First-principles data

| Compound | Symmetry | Functional | Valence-band spin splitting [meV] | Coefficient α of the SOC-induced valence-band spin splitting [eV Å] | Conduction band spin-splitting energy [meV] | Conduction band spin splitting parameter αc [eV Å] |
|---|---|---|---|---|---|---|
| AgPS2 | C2/c, #15 | r²SCAN+SOC | 0.00 | 0.00 | 0.00 | 0.00 |